[self-consistent phonons (a learned potential corrected by r2SCAN, on DFT's structure as the potential relaxed it when warm)] cubic InLa6Mg in Fm-3m, temperature: 300: vibrational entropy at 300 K by SCPH in a potential corrected to r2SCAN = 430.4 J/(mol K), temperature from which it is stable by SCPH in a potential corrected to r2SCAN = 0.0 K, anharmonicity σ, without zero-point motion, at 300 K by SCPH in a potential corrected to r2SCAN = 0.33
[self-consistent phonons (a learned potential corrected by r2SCAN, on DFT's structure as the potential relaxed it when warm)] tetragonal LiO2Ti in I41/amd, temperature: 300: vibrational entropy at 300 K by SCPH in a potential corrected to r2SCAN = 58.4 J/(mol K), temperature from which it is stable by SCPH in a potential corrected to r2SCAN = 0.0 K, anharmonicity σ, without zero-point motion, at 300 K by SCPH in a potential corrected to r2SCAN = 0.23
[self-consistent phonons (a learned potential corrected by r2SCAN, on DFT's structure as the potential relaxed it when warm)] Hf3GeO8 in I-42m, temperature: 300: vibrational entropy at 300 K by SCPH in a potential corrected to r2SCAN = 220 J/(mol K), temperature from which it is stable by SCPH in a potential corrected to r2SCAN = 0.0 K, anharmonicity σ, without zero-point motion, at 300 K by SCPH in a potential corrected to r2SCAN = 0.18
[self-consistent phonons (a learned potential corrected by r2SCAN, on DFT's structure as the potential relaxed it when warm)] orthorhombic GeS2Sc3 in Immm, temperature: 300: vibrational entropy at 300 K by SCPH in a potential corrected to r2SCAN = 159.6 J/(mol K), temperature from which it is stable by SCPH in a potential corrected to r2SCAN = 0.0 K, anharmonicity σ, without zero-point motion, at 300 K by SCPH in a potential corrected to r2SCAN = 0.18
[self-consistent phonons (a learned potential corrected by r2SCAN+rVV10, on DFT's structure as the potential relaxed it when warm)] MgCdI4 in I-4, temperature: 300: vibrational entropy at 300 K by SCPH in a potential corrected to r2SCAN = 301.2 J/(mol K), temperature from which it is stable by SCPH in a potential corrected to r2SCAN = 0.0 K, anharmonicity σ, without zero-point motion, at 300 K by SCPH in a potential corrected to r2SCAN = 0.29
[self-consistent phonons (a learned potential corrected by r2SCAN, on DFT's structure as the potential relaxed it when warm)] tetragonal AuHfLi2Pt2 in P4/mmm, temperature: 300: vibrational entropy at 300 K by SCPH in a potential corrected to r2SCAN = 214.2 J/(mol K), temperature from which it is stable by SCPH in a potential corrected to r2SCAN = 0.0 K, anharmonicity σ, without zero-point motion, at 300 K by SCPH in a potential corrected to r2SCAN = 0.22
[self-consistent phonons (a learned potential corrected by r2SCAN, on DFT's structure as the potential relaxed it when warm)] tetragonal Cu2H2Pt3Zn in P4/mmm, temperature: 300: vibrational entropy at 300 K by SCPH in a potential corrected to r2SCAN = 245.6 J/(mol K), temperature from which it is stable by SCPH in a potential corrected to r2SCAN = 0.0 K, anharmonicity σ, without zero-point motion, at 300 K by SCPH in a potential corrected to r2SCAN = 0.35
[self-consistent phonons (a learned potential corrected by r2SCAN, on DFT's structure as the potential relaxed it when warm)] orthorhombic ORuZr3 in Cmcm, temperature: 300: vibrational entropy at 300 K by SCPH in a potential corrected to r2SCAN = 150.0 J/(mol K), anharmonicity σ, without zero-point motion, at 300 K by SCPH in a potential corrected to r2SCAN = 0.22